1. Cd2ZnTeO6 (I41/acd): r²SCAN+rVV10 volume of the unit cell (160 atoms) 2005 Å³, volume per atom 12.53 Å³
2. Nb3WB4 (Cm, No. 8): PET-OMat-S (machine-learned potential) volume of the unit cell (Z = 2) 180.1 Å³
3. TiTaSi4 (F222): PET-OMAD-S (machine-learned potential) volume of the unit cell 338.1 Å³, number of formula units Z 4
4. TiReGe (P-62m, No. 189): DFT-PBE volume of the unit cell (Z = 3) 137.3 Å³
5. NbRu2Ir (P4/mmm, No. 123): DFT-PBEsol volume of the unit cell (4 atoms) 57.52 Å³
6. Ba2CdF6 (P-3m1, No. 164): WC volume of the unit cell (Z = 1) 141.1 Å³, volume per atom 15.68 Å³
7. anatase hafnia: optB88-vdW volume of the unit cell 170.3 Å³, number of atoms in the cell 12, volume per atom 14.19 Å³
8. FeRhSi (Pnma): DFT-PBE volume of the unit cell 150.7 Å³, number of atoms in the cell 12, volume per atom 12.56 Å³